Calculated properties

According to DFT (r2SCAN), CoNiRhIr (space group R3m) has a DOS at the Fermi level of 0.86 per eV per atom.

According to DFT (r2SCAN), La$_{3}$Au$_{4}$Si$_{4}$ (space group No. 71) has a DOS at the Fermi level of 0.36 per eV per atom.

According to DFT (r2SCAN), Sr2Cu6P3 (space group P-62m) has a DOS at the Fermi level of 0.19 per eV per atom.

According to DFT (r2SCAN), Ca$_{2}$Pt$_{2}$ZnAl (space group No. 72) has a DOS at the Fermi level of 0.42 per eV per atom.